First-principles data

Task: estimate the mBEEF result for Zr₂CuZn [P4/mmm].
Answer: unit cell volume 71.03 Å³ and number of atoms in the cell 4

Q: What does DFT-PBE give for Sr₂Zr₂Bi₃Cl₃ [Amm2]?
A: The unit cell volume (20 atoms) is 665.6 Å³.

Q: What does DFT-r2SCAN give for In3O4 [C2/c]?
A: The unit cell volume is 1901 Å³ and the number of formula units Z is 20.

Task: estimate the LDA+U result for Sc₃Sn [Pm3̄m].
Answer: unit cell volume 84.20 Å³ and number of atoms in the cell 4

Task: estimate the PET-OMAD-S (machine-learned potential) result for KAsTe2 [R3m].
Answer: unit cell volume (hexagonal axes) 379.1 Å³ and number of atoms in the cell 12

Q: What does DFT (LDA) give for Ca₂Pd₂Cd [Immm]?
A: The unit cell volume (Z = 2) is 211.2 Å³.

Q: What does r²SCAN+rVV10 give for mercury indium selenide (HgIn₂Se₄) [I4̄]?
A: The unit cell volume (14 atoms) is 399.7 Å³.

Q: What does DFT-PBE give for NiSi2 [Fm-3m]?
A: The unit cell volume is 162.5 Å³, the number of formula units Z is 4 and the volume per atom is 13.54 Å³.

Task: estimate the DFT-r2SCAN result for Ta₃Ru₄Sn [Pmmm].
Answer: unit cell volume (Z = 1) 127.0 Å³

Task: estimate the DFT-r2SCAN result for KCu₄P₂ [R3̄m].
Answer: unit cell volume (hexagonal axes, 21 atoms) 346.7 Å³

Q: What does r²SCANh give for NaSn₂As₃ [Cmc2₁]?
A: The unit cell volume (Z = 4) is 712.1 Å³ and the volume per atom is 29.67 Å³.

Q: What does AM05 give for Pb2ZrSnO6 [P4/mmm]?
A: The unit cell volume is 138.6 Å³, the number of formula units Z is 1 and the volume per atom is 13.86 Å³.